Simulation summary

hexagonal Sc$_{3}$TaN$_{4}$ (No. 194) by r2SCAN meta-GGA → cell volume V (16 atoms) 175.8 Å³, volume per atom 10.99 Å³
monoclinic Na$_{4}$Sn$_{3}$S$_{8}$ (No. 15) by r2SCAN meta-GGA → cell volume V 1468 Å³, number of formula units Z 4, volume per atom 24.46 Å³
rhombohedral SrIrGa$_{2}$ (No. 166) by r2SCAN meta-GGA → cell volume V (hexagonal axes, Z = 3) 262.0 Å³
Zn4Se3Te (Cm) by GGA-PBEsol → cell volume V 378.2 Å³, number of formula units Z 2
orthorhombic CoNi$_{2}$Si$_{6}$ (No. 71) by PET-OMat-S (machine-learned potential) → cell volume V (Z = 2) 234.8 Å³, volume per atom 13.04 Å³
orthorhombic LiMgVF$_{7}$ (No. 20) by PBE+U → cell volume V (40 atoms) 468.8 Å³
tetragonal Sc$_{2}$Se (No. 129) by r2SCAN meta-GGA → cell volume V 133.0 Å³, number of atoms in the cell 6
FrRbK2BrCl3 (Pm) by MS1 → cell volume V 306.0 Å³, number of atoms in the cell 8
orthorhombic Hf$_{4}$Bi$_{3}$Sb$_{5}$ (No. 42) by r2SCAN+SOC → cell volume V (Z = 4) 1210 Å³
triclinic Hf$_{3}$TaO$_{7}$N (No. 1) by r2SCAN meta-GGA → cell volume V (Z = 1) 136.4 Å³
orthorhombic Ni$_{3}$Fe (No. 59) by PET-OMat-S (machine-learned potential) → cell volume V (8 atoms) 87.88 Å³
hexagonal W$_{3}$GaC$_{2}$ (No. 194) by GAM → cell volume V (12 atoms) 146.3 Å³